Simulation summary

Crystal, Space group, Case, Functional, Remark, Formation energy with Fermi level in mid gap [eV]
NiCa4O6, R-3c, "hydrogen interstitial, in equilibrium with the phases into which the crystal would decompose", r²SCAN with HSE06 band edges, -, 0.69
SrSnSi3O9, P-6c2, "F on O's site, site 12l at 0.09 0.4 0.11, in the growth that favours it most", r²SCAN with HSE06 band edges, -, 0.91
CdHgTeSe, R3m, "hydrogen interstitial, in the growth that favours it most", r²SCAN+rVV10 with HSE06 band edges, -, 1.21
Hf3Sr2O8, C2/m, "hafnium-on-strontium antisite, in the growth that favours it most", r²SCAN with HSE06 band edges, further charges may be stable, -1.54